{"compound": "orthorhombic CdTe", "space_group": "Cmc2_1", "method": "LDA", "cell volume [Å³]": 260.5, "number of formula units Z": 4}
{"compound": "monoclinic ordered W0.5Mo0.5S2", "space_group": "Cm", "method": "PBE+D3(BJ)", "unit cell volume (12 atoms) [Å³]": 207.3, "volume per atom [Å³]": 17.28}
{"compound": "β-Ga2Se3", "method": "r2SCAN", "unit cell volume [Å³]": 504.4, "number of formula units Z": 4}
{"compound": "tetragonal RbSrAs", "space_group": "P4/nmm", "method": "r2SCAN", "cell volume V [Å³]": 238.0, "number of formula units Z": 2}